Calculated properties

Y<sub>2</sub>PtSi<sub>3</sub> in Fmmm, orthorhombic; r²SCAN; hull distance 0.0 meV atom⁻¹; cohesive energy 5.75 eV/atom; electronic DOS g(E<sub>F</sub>) 0.42 per eV per atom; bare Sommerfeld coefficient 6.00 mJ/(mol K²); crystal density 6.49 g cm⁻³; E<sub>form</sub> (SOC) -1.089 eV/atom